DFT results

r²SCAN+rVV10 run on PbZnSe₂ [#156] finished: unit cell volume (4 atoms) = 116.9 Å³
DFT (LDA) run on Cs (cesium) [#229] finished: unit cell volume (2 atoms) = 200.5 Å³
r²SCAN+U run on MnCl₂ (manganese chloride) [#122] finished: unit cell volume = 339.0 Å³, number of atoms in the cell = 12, volume per atom = 28.25 Å³
rVV10 run on grossular garnet Ca₃Al₂Si₃O₁₂ finished: unit cell volume = 1710 Å³, number of atoms in the cell = 160, volume per atom = 10.69 Å³
r²SCAN+rVV10 run on TlAgSe [#64] finished: unit cell volume = 599.3 Å³, number of formula units Z = 8
DFT-PBEsol run on BaMgPF [#129] finished: unit cell volume = 172.0 Å³, number of atoms in the cell = 8
DFT-PBEsol run on Au₂Ge [#227] finished: unit cell volume (24 atoms) = 464.2 Å³, volume per atom = 19.34 Å³
DFT-r2SCAN run on Nb₂RuB₂ [#128] finished: unit cell volume (20 atoms) = 237.2 Å³, volume per atom = 11.86 Å³
PET-OMat-S (machine-learned potential) run on Cu₃NbSe₄ (copper niobium selenide) [#121] finished: unit cell volume (16 atoms) = 356.3 Å³, volume per atom = 22.27 Å³
DFT-r2SCAN run on K₆Au₃Bi [#225] finished: unit cell volume = 2130 Å³, number of formula units Z = 4, volume per atom = 53.24 Å³
DFT-r2SCAN run on BaHfP₂ [#166] finished: unit cell volume (hexagonal axes) = 295.0 Å³, number of formula units Z = 3, volume per atom = 24.58 Å³
DFT-PBEsol run on Sc₂GaN₃ [#164] finished: unit cell volume = 63.58 Å³, number of formula units Z = 1